DFT results

At the r2SCAN level, MgAl11 (P6/mmm) shows a unit cell volume (12 atoms) of 201.7 Å³.

At the r2SCAN level, B5CSc2Ti2 (P-3m1) shows a unit cell volume (Z = 2) of 206.8 Å³.

According to LDA+U, F6InNaTi (P312) (remark: doubtful: it relaxed to a cell whose proportions differ from the given one's by over 8%) has a unit cell volume of 140.5 Å³, a number of formula units Z of 1 and a volume per atom of 15.61 Å³.

At the r2SCAN level, MoO6RbTa (P41) shows a unit cell volume of 564.8 Å³, a number of formula units Z of 4 and a volume per atom of 15.69 Å³.

According to r2SCAN, GeLi3Rh2 (P-3m1) has a unit cell volume (Z = 1) of 79.38 Å³ and a volume per atom of 13.23 Å³.

At the r²SCAN+D3(BJ)-ATM+SOC level, AuInPdTi (F-43m) shows a unit cell volume of 271.4 Å³ and a number of atoms in the cell of 16.

At the PET-MAD-S 1.6 (machine-learned potential) level, N2STi2 (Cmc21) shows a unit cell volume of 368.4 Å³ and a number of formula units Z of 4.

According to PET-OMat-S (machine-learned potential), BiGaGe2Se5 (Cm) has a unit cell volume (Z = 2) of 524.1 Å³ and a volume per atom of 29.12 Å³.

According to SevenNet-l3i5 (machine-learned potential), AgCu5 (Cmmm) has a unit cell volume of 154.6 Å³ and a number of atoms in the cell of 12.

At the HSE06 level, cubic BaMoO3 shows a unit cell volume of 64.69 Å³, a number of atoms in the cell of 5 and a volume per atom of 12.94 Å³.

According to PBEsol, N4S3SeSr10 (P1) has a unit cell volume of 444.3 Å³ and a number of formula units Z of 1.

According to PET-MAD-S 1.6 (machine-learned potential), AlW4 (I4/m) has a unit cell volume (Z = 2) of 157.4 Å³ and a volume per atom of 15.74 Å³.

At the r²SCAN+rVV10 level, SbAsO3 (P21/c) shows a unit cell volume of 336.8 Å³, a number of formula units Z of 4 and a volume per atom of 16.84 Å³.

At the r²SCAN+rVV10 level, rhombohedral tetraaluminium tricarbide shows a unit cell volume (hexagonal axes, 21 atoms) of 239.2 Å³ and a volume per atom of 11.39 Å³.

At the r²SCAN+D3(BJ) level, S2Se2TaW (Pm) shows a unit cell volume of 240.3 Å³ and a number of atoms in the cell of 12.

At the PBEsol level, Cs2MnF2I4 (I4/mmm) shows a unit cell volume (18 atoms) of 657.4 Å³.

At the r²SCAN+rVV10 level, AlInNbSe5 (C2) shows a unit cell volume (64 atoms) of 1672 Å³.

According to CHGNet 0.3.0 (machine-learned potential), FeB-type titanium monosilicide (Pnma) has a unit cell volume of 118.4 Å³ and a number of atoms in the cell of 8.

At the r2SCAN level, quartz-type aluminum orthoarsenate shows a unit cell volume of 248.0 Å³ and a number of atoms in the cell of 18.

At the PBEsol level, AlAsInP (Pmm2) shows a unit cell volume of 96.08 Å³ and a number of atoms in the cell of 4.

At the LDA level, Mg2AgSb (Fm-3m) shows a unit cell volume (Z = 4) of 321.4 Å³ and a volume per atom of 20.09 Å³.

At the SevenNet-l3i5 (machine-learned potential) level, CoSc6Te2 (P-62m) shows a unit cell volume (9 atoms) of 195.5 Å³.

According to r2SCAN, TaNbN2 (P63mc) has a unit cell volume of 172.3 Å³, a number of formula units Z of 4 and a volume per atom of 10.77 Å³.

According to MACE-MPA-0 (machine-learned potential), dialuminum tritelluride (I41md) has a unit cell volume of 725.0 Å³ and a number of atoms in the cell of 20.

At the r2SCAN level, AlIr2Zr (I4/mmm) shows a unit cell volume of 126.3 Å³, a number of atoms in the cell of 8 and a volume per atom of 15.79 Å³.

At the PBE level, Al2Ca3O12Si3 (Ia-3d) shows a unit cell volume of 1712 Å³ and a number of formula units Z of 8.

At the optB86b-vdW level, Si2Te (Pmmn) shows a unit cell volume of 148.9 Å³ and a number of formula units Z of 2.

According to r²SCAN+D3(BJ), VSe2 (P63/mmc) has a unit cell volume of 243.6 Å³ and a number of formula units Z of 4.

According to MACE-MPA-0 (machine-learned potential), trirutile cobalt(II) tantalate has a unit cell volume (Z = 2) of 212.8 Å³.

At the MACE-MPA-0 (machine-learned potential) level, Cr13CoIr2 (P4/mmm) shows a unit cell volume of 194.0 Å³ and a number of atoms in the cell of 16.

According to r2SCAN, Co3La7Y (P3m1) has a unit cell volume (Z = 1) of 349.7 Å³.

According to rigid-ion Morse (force field), Ge2O6Ti (C222) has a unit cell volume of 319.9 Å³, a number of atoms in the cell of 18 and a volume per atom of 17.77 Å³.